First-principles data

1. Sb$_{3}$AsS$_{6}$ (space group Pmc2$_{1}$, No. 26), substitutional nickel impurity at the antimony site (Ni$_\text{Sb}$): the study of a defect (r²SCAN+rVV10, along one configuration coordinate) FWHM of the defect emission band at room temperature 0.30 eV, HR factor of the defect 5.5
2. ZrTaFe2 (space group P4/mmm): r2SCAN mean net atomic charge of Zr from Bader analysis 1.23 e, mean net atomic charge of Ta from Bader analysis 0.79 e, mean net atomic charge of Fe from Bader analysis -1.01 e
3. FeMoTe$_{2}$ (space group P3m1, No. 156): HSE06 theoretical VBM–CBM gap 0.13 eV
4. Cs$_{3}$Nd$_{2}$SmS$_{6}$ (space group C2/m, No. 12): r²SCAN+rVV10 nearest-neighbour bond length d(Sm–S) 2.83 angstrom, nearest-neighbour bond length d(Nd–S) 2.86 angstrom, nearest-neighbour bond length d(Cs–S) 3.48 angstrom
5. Pd$_{3}$Zn$_{3}$Si (space group R-3m, No. 166): r2SCAN V/N 15.2 Å3/atom
6. CdIn$_{3}$GeN$_{5}$ (space group C222$_{1}$, No. 20): HSE06 theoretical minimum direct energy gap 0.95 eV, theoretical band-gap energy (incl. SOC) 0.95 eV
7. Bi$_{2}$Te$_{3}$(0001) [R-3m] deposited on WO$_{3}$(001) [P4/nmm]: r²SCAN+rVV10 work of separation 0.23 J m⁻², shortest interatomic distance across the interface 3.06 angstrom, interfacial dipole -1.38 eV
8. Sr$_{2}$SnO$_{4}$ (space group Cmce, No. 64), (110) surface, terminated by O over O and Sr: r2SCAN energy of occupied surface states above the valence band maximum 0.35 eV, surface LUMO depth below the bulk conduction band minimum 0.45 eV, half the trace of the surface stress tensor (tensile positive) 0.5 N/m